crystal & symmetry & method & result \\
\hline
Ti$_3$Pt$_4$As$_4$ (titanium platinum arsenide) & I$\bar{4}$2m & r²SCAN shifted to the HSE06 gap & ordinary refractive index at 589 nm 5.35; real part of the refractive index for E ∥ c at 589 nm 5.20 \\
Y$_6$Ge$_3$TeS$_2$ & C2/m & r²SCAN+rVV10 & orbital-resolved DOS at E$_F$ for Y 4d (eV⁻¹ per Y atom) 0.17; orbital-resolved DOS at E$_F$ for Ge 4s (eV⁻¹ per Ge atom) 0.001; orbital-resolved DOS at E$_F$ for Ge 4p (eV⁻¹ per Ge atom) 0.20; orbital-resolved DOS at E$_F$ for Te 5s (eV⁻¹ per Te atom) 0.001; orbital-resolved DOS at E$_F$ for Te 5p (eV⁻¹ per Te atom) 0.057; orbital-resolved DOS at E$_F$ for S 3p (eV⁻¹ per S atom) 0.039 \\
O3-NaCoO$_2$ & - & r2SCAN & magnetization M 0.00 μ_B/atom \\
La7AsP5 & Cmcm & r²SCAN+rVV10 & ΔH$_f$ -1.69 eV/atom \\